Simulation summary

B2CS [I-42d]
functional: MACE-MPA-0 (machine-learned potential)
conventional cell volume: 148.0 Å³
number of formula units Z: 4
volume per atom: 9.249 Å³

TaFeAl2 [Pnma]
functional: DFT-r2SCAN
unit cell volume: 689.3 Å³
number of formula units Z: 12

TlRu(PO4)2 [R-3]
functional: DFT-r2SCAN
unit-cell volume (hexagonal axes, Z = 3): 512.3 Å³

Ti2Co3Al [Cmmm]
functional: EAM (force field)
cell volume V: 167.6 Å³
number of atoms in the cell: 12
volume per atom: 13.97 Å³